Q: What does SevenNet-0 (machine-learned potential) give for monoclinic HfWO4 in P21?
A: The volume of the conventional unit cell is 142.3 Å³ and the number of formula units Z is 2.

Task: estimate the PET-OMAD-S (machine-learned potential) result for monoclinic K2N2Cl in C2/m.
Answer: volume of the conventional unit cell (10 atoms) 233.0 Å³

Q: What does PBEsol give for cubic CsRbSnCl6 in F-43m?
A: The volume of the conventional unit cell is 1073 Å³, the number of formula units Z is 4 and the volume per atom is 29.81 Å³.

Q: What does HSE06 give for monoclinic Ta2TiNi3Al18 in C2?
A: The volume of the conventional unit cell is 720.4 Å³ and the number of atoms in the cell is 48.

Q: What does r2SCAN+rVV10 give for monoclinic Cs2TcBr2Cl4 in C2/m?
A: The volume of the conventional unit cell is 544.9 Å³, the number of formula units Z is 2 and the volume per atom is 30.27 Å³.

Task: estimate the LDA result for rhombohedral HfTeH2 in R3m.
Answer: volume of the conventional unit cell (hexagonal axes, 12 atoms) 155.6 Å³

Task: estimate the HSE06+D3(BJ) result for Al2P2Se5S in Cm.
Answer: volume of the conventional unit cell 474.6 Å³ and number of formula units Z 2

Q: What does LAK give for tetragonal AgRh in P4/mmm (remark: doubtful)?
A: The volume of the conventional unit cell is 34.52 Å³, the number of formula units Z is 1 and the volume per atom is 17.26 Å³.

Q: What does MACE-MPA-0 (machine-learned potential) give for hexagonal Cd2SeTe in P-6m2?
A: The volume of the conventional unit cell is 105.7 Å³ and the number of formula units Z is 1.

Task: estimate the r²SCAN result for Ti4Zr in I4/m.
Answer: volume of the conventional unit cell 184.9 Å³, number of formula units Z 2 and volume per atom 18.49 Å³

Q: What does r²SCAN give for orthorhombic ZnHfN in Ibam?
A: The volume of the conventional unit cell is 1797 Å³, the number of atoms in the cell is 144 and the volume per atom is 12.48 Å³.

Task: estimate the SCAN+rVV10 result for rhombohedral LiScSeTe in R3m.
Answer: volume of the conventional unit cell (hexagonal axes, Z = 3) 346.4 Å³